Mg2ZnZr2 (I4/mmm) | DFT-PBEsol | cell volume V (10 atoms): 200.8 Å³
Na6O36PbRu5Sr18 (P-3) | DFT-r2SCAN | cell volume V: 938.5 Å³ | number of atoms in the cell: 66
Al6AuHf2Ni2Pt3Zr4 (Cm) | DFT-PBEsol | cell volume V (36 atoms): 607.3 Å³ | volume per atom: 16.87 Å³
C2NbZr (P4/mmm) | rev-vdW-DF2 | cell volume V: 48.51 Å³ | number of atoms in the cell: 4 | volume per atom: 12.13 Å³
PuOCl (P4/nmm) | r2SCAN+U | cell volume V (Z = 2): 111.0 Å³
Mg2PbTe4Zn (Pm) | DFT-PBEsol | cell volume V: 262.6 Å³ | number of formula units Z: 1
PSe2 (R-3m) | HSE06+D3(BJ) | cell volume V (hexagonal axes, 18 atoms): 357.5 Å³
FeLi2S2 (Pc) | DFT-r2SCAN | cell volume V (Z = 2): 174.2 Å³
Na2NbIO7 (Imma) | DFT-r2SCAN | cell volume V: 561.0 Å³ | number of formula units Z: 4 | volume per atom: 12.75 Å³
AlAs2Bi2Ga3 (Cm) | DFT-PBEsol | cell volume V: 430.7 Å³ | number of atoms in the cell: 16
InY2Zn (Fm-3m) | DFT (LDA) | cell volume V: 367.8 Å³ | number of atoms in the cell: 16 | volume per atom: 22.99 Å³
Au | DFT-r2SCAN | cell volume V: 70.13 Å³ | number of atoms in the cell: 4 | volume per atom: 17.53 Å³
LiNi6P4 (P-6m2) | DFT-r2SCAN | cell volume V (Z = 1): 126.8 Å³
Se2SnTa (P6_3/mmc) | HSEsol | cell volume V: 180.9 Å³ | number of atoms in the cell: 8
CaAuAl (P-62m) | PET-MAD-S 1.6 (machine-learned potential) | cell volume V (Z = 3): 193.3 Å³ | volume per atom: 21.48 Å³
As3B2In (Fmm2) | DFT (LDA) | cell volume V (Z = 4): 479.1 Å³
Cu3NiO5 (P-1) | r2SCAN+U | cell volume V: 382.7 Å³ | number of atoms in the cell: 36
Ge3O8Zr (P-42m) | SevenNet-0 (machine-learned potential) | cell volume V: 126.8 Å³ | number of formula units Z: 1
C2H9N4O4P (Cc) | r2SCAN+D3(BJ) | cell volume V: 706.3 Å³ | number of formula units Z: 4
In2Ga3N5 (R3m) | PET-MAD-S 1.6 (machine-learned potential) | cell volume V (hexagonal axes): 390.7 Å³ | number of formula units Z: 3
BaS2 (Immm) | DFT-r2SCAN | cell volume V: 183.7 Å³ | number of formula units Z: 2 | volume per atom: 30.61 Å³
Al2Ge4O11 (P-1) | r2SCAN+rVV10 | cell volume V: 172.6 Å³ | number of atoms in the cell: 17
BeO2Pd (P4_2/mmc) | DFT-r2SCAN | cell volume V (8 atoms): 76.00 Å³
Cd2HgS3 (Cmc2_1) | rev-vdW-DF2 | cell volume V: 630.1 Å³ | number of atoms in the cell: 24